Simulation summary

| Compound | Space group | Case | Functional | Remark | Result |
|---|---|---|---|---|---|
| IrSbTe | P2_13, No. 198 | N(Te) | r2SCAN with HSE06 band edges | further charges may be stable | unpaired electron count at charge +3 0.00; unpaired electron count at charge +1 0.00; unpaired electron count at charge 0 1; unpaired electron count at charge -1 0.00 |
| O1-NiO2 | P-3m1 | V on Ni's site | r2SCAN+rVV10 with HSE06 band edges | further charges may be stable | unpaired electron count at charge +1 0.00; unpaired electron count at charge 0 1 |
| Ti4Ba2O9F2 | C2/m, No. 12 | Al(Ti), site 4i at 0.17 0 0.23 | r2SCAN with HSE06 band edges | further charges may be stable | unpaired electron count at charge 0 1; unpaired electron count at charge -1 0.00 |
| InAgP2Se6 | P-31c, No. 163 | O(Se) | r2SCAN+rVV10 with HSE06 band edges | - | unpaired electron count at charge +1 1; unpaired electron count at charge 0 0.00 |
| WYN3 | C2/c, No. 15 | N(i) | r2SCAN with HSE06 band edges | further charges may be stable | unpaired electron count at charge +3 0.00; unpaired electron count at charge +1 0.00; unpaired electron count at charge 0 1; unpaired electron count at charge -1 0.00; unpaired electron count at charge -3 0.00 |
| Ba3Nb2O18P4 | P-1, No. 2 | Vac(O), site 2i at 0.05 0.19 0.22 | r2SCAN with HSE06 band edges | further charges may be stable | unpaired electron count at charge +2 0.00; unpaired electron count at charge +1 1; unpaired electron count at charge 0 0.00; unpaired electron count at charge -1 1 |
| ordered In0.5Al0.5Sb | P-4m2, No. 115 | Vac(In) | r2SCAN+rVV10 with HSE06 band edges | - | unpaired electron count at charge -1 2; unpaired electron count at charge -2 1; unpaired electron count at charge -3 0.00 |
| HfCa6O8 | Fm-3m, No. 225 | Ca(Hf) | r2SCAN with HSE06 band edges | further charges may be stable | unpaired electron count at charge -1 1; unpaired electron count at charge -2 0.00 |